{"compound": "UFeSi", "space_group": "Pnma", "method": "r²SCAN", "density [g/cm³]": 10.8}
{"compound": "ErIrGe2", "space_group": "Immm", "method": "r²SCAN", "unscreened plasma energy of free electrons [eV]": 3.37, "least unscreened plasma energy over polarisations [eV]": 2.45, "lowest plasmon [eV]": 18.15, "sunlight absorbed by an opaque piece [%]": 51, "daylight through a 10 nm film [%]": 30, "width of hyperbolic range [eV]": 0.00}
{"compound": "GaAlNAs", "space_group": "Pmn21", "method": "PBEsol", "density of states within about 0.4 eV of the Fermi level [states/eV per atom]": 0.074}
{"compound": "Y3Cu2Ag3", "space_group": "P-62m", "method": "r²SCAN", "mean Bader basin volume (Y) [Å³]": 16.2, "mean Bader basin volume (Cu) [Å³]": 21.0, "mean Bader basin volume (Ag) [Å³]": 26.0}
{"compound": "Pa₂Co₄GaP₃", "space_group": "P4̄m2, no. 115", "method": "r²SCAN", "states at Fermi level with spin-orbit coupling [per eV per atom]": 0.37}
{"compound": "Sc6AlTe2", "space_group": "P-62m", "method": "r²SCAN", "states at the Fermi level per eV per atom of its element (Sc 3d)": 0.97, "states at the Fermi level per eV per atom of its element (Al 3p)": 0.18, "states at the Fermi level per eV per atom of its element (Te 5s)": 0.004, "states at the Fermi level per eV per atom of its element (Te 5p)": 0.039}
{"compound": "C8H8BrNO2", "space_group": "P21/c", "method": "r²SCAN+rVV10", "quadrupole coupling size (Br) [MHz]": 547, "highest NQR line (Br) [MHz]": 275}
{"compound": "RbFeIrAs₂", "space_group": "I4̄m2, no. 119", "method": "r²SCAN", "sizes of spin moments (with spin-orbit coupling, Fe) [μB]": 2.63}
{"compound": "VWSe₂S₂", "space_group": "P6̄m2, no. 187", "method": "r²SCAN+U+rVV10 and HSE06", "largest longitudinal e [C/m²]": 0.16, "largest longitudinal d [pC/N]": 1.2, "largest shear d [pC/N]": 2.5, "size of hydrostatic d [pC/N]": 0.0, "largest longitudinal g [mV m/N]": 8.3, "largest thickness coupling k2 [%]": 0.1}
{"compound": "MgZrPd₂Zn₂", "space_group": "P3̄m1, no. 164", "method": "r²SCAN", "interband ε2 (3 eV)": 11, "interband ε2 (5 eV)": 6.9}
{"compound": "W₄NbMo₅", "space_group": "P4/mmm, no. 123", "method": "PBEsol", "formation energy [eV/atom]": -0.04}
{"compound": "TiCrSi", "space_group": "P6̄2m, no. 189", "method": "r²SCAN", "mean interband ε2 from 800 to 2500 nm": 29}
{"compound": "Fm-3m Rh(111) on R-3m Ba3P2O8(0001), fit 2", "method": "r²SCAN+rVV10", "remark": "this method failed a lab check: work of separation", "work of separation [J/m²]": 0.503}
{"compound": "2D heterostructure PtSSe/HfS₂", "method": "r²SCAN+rVV10", "binding energy [meV/Å²]": 14.40, "spacing [Å]": 3.395, "interface dipole [eV]": -0.063}
{"compound": "Zn₄TeSe₃", "space_group": "R3m, no. 160", "method": "HSEsol", "volume [Å³/atom]": 23.7}
{"compound": "RbCaScBr₆", "space_group": "P3̄1c, no. 163", "method": "r²SCAN+rVV10", "hole mass (in the ab plane) [m_e]": 11, "hole mass (along c) [m_e]": 3.5}
{"compound": "Sn₂Te₃", "space_group": "P1̄, no. 2", "method": "HSE06", "computed least direct gap [eV]": 0.69, "computed band gap with spin-orbit coupling [eV]": 0.34, "computed least direct gap with spin-orbit coupling [eV]": 0.64}
{"compound": "LaRh₂PtB", "space_group": "P4/mmm, no. 123", "system": "at the lattice parameters of YRh₂PtB", "method": "r²SCAN", "lowest optical phonon at the zone centre (negative if imaginary) [cm⁻¹]": 68.79}
{"compound": "AgZn₂MnS₄", "space_group": "I4̄2m, no. 121", "method": "HSE06", "computed band gap [eV]": 0.00}
{"compound": "Y4As2PTe", "space_group": "P2/m", "method": "r²SCAN+rVV10", "absorption of a small sphere in water (400 to 700 nm) [μm²/μm³]": 9.9, "absorption of a small sphere in water (700 to 1350 nm) [μm²/μm³]": 11}
{"compound": "amorphous tantalum-oxygen (28.6 at.% Ta and 71.4 at.% O)", "system": "Si-for-O substitution, mean across sites", "method": "HSE06", "remark": "this method failed its lab check; a learned potential made the glass; only 3 of 6 sites gave a value", "effective correlation energy U (charge +1) [eV]": -0.21}
{"compound": "Zr₃Cu₂Al₇", "space_group": "R3̄m, no. 166", "method": "r²SCAN", "interband ε2 (3 eV)": 18, "interband ε2 (5 eV)": 12}
{"compound": "CeNi", "space_group": "Cmcm", "method": "WC", "density of states within about 0.2 eV of the Fermi level [states/eV per atom]": 2.497, "mean Fermi velocity [10⁵ m/s]": 1.410}
{"compound": "YNi2Ga2", "space_group": "P4/nmm", "method": "r²SCAN", "volume [Å³/atom]": 16.0}